| crystal | space group | method | result |
|---|---|---|---|
| Sr4Bi2O | I4/mmm | DFT (PBE) | unit cell volume 451.6 Å³; number of formula units Z 2 |
| monoclinic BaSr3Ca2O6 | C2/m | DFT (r2SCAN) | unit cell volume (Z = 2) 402.5 Å³ |